Calculated properties

tetragonal Ca2NF (space group I4_1/amd)
functional: DFT-r2SCAN
magnetic moment per formula unit: 0.00 μB

hexagonal Tl3ReO5 (space group P6_3mc)
functional: DFT-r2SCAN
magnetic moment per formula unit: 0.00 μB

cubic IrCu (space group Pm-3m)
functional: optB86b-vdW
remark: another spin order may be lower
magnetic moment per formula unit: 0.57 μB

orthorhombic BaThO3 (space group Imma)
functional: DFT-r2SCAN
magnetic moment per formula unit: 0.00 μB

orthorhombic ThNiCH (space group Pmmm)
functional: DFT-PBEsol
magnetic moment per formula unit: 0.00 μB

SnP2Se3S3 (space group R3)
functional: rev-vdW-DF2
magnetic moment per formula unit: 0.00 μB

rhombohedral CaVO2 (space group R-3m)
functional: r²SCAN+U
magnetic moment per formula unit: 0.00 μB

rhombohedral LiCo3Fe3Si2Ge2 (space group R3m)
functional: DFT-PBE
remark: another spin order may be lower
magnetic moment per formula unit: 5.79 μB

orthorhombic EuSc2PdSi3 (space group Pnma)
functional: PBE+U
remark: another spin order may be lower
magnetic moment per formula unit: 7.17 μB

rhombohedral HfCuF6 (space group R-3)
functional: DFT-PBEsol
remark: another spin order may be lower
magnetic moment per formula unit: 1.00 μB

orthorhombic Bi3FeO6 (space group Cmc2_1)
functional: r²SCAN+U
magnetic moment per formula unit: 0.00 μB

trigonal NaLiReI6 (space group P312)
functional: r²SCAN+rVV10
remark: not the ground state
magnetic moment per formula unit: 3.00 μB